SrZn<sub>3</sub>Ag<sub>2</sub> (space group No. 191)
functional: DFT (PBEsol)
conventional cell volume (6 atoms): 114.2 Å³
volume per atom: 19.03 Å³

Ta<sub>3</sub>VN<sub>4</sub>O<sub>4</sub> (space group No. 8)
functional: rSCAN
conventional cell volume: 311.3 Å³
number of atoms in the cell: 24

LuNbO4 (space group P2/c)
functional: r2SCAN meta-GGA
conventional cell volume (12 atoms): 141.9 Å³

IrCu<sub>3</sub>Al<sub>4</sub> (space group No. 123)
functional: MACE-MPA-0 (machine-learned potential)
conventional cell volume (8 atoms): 106.1 Å³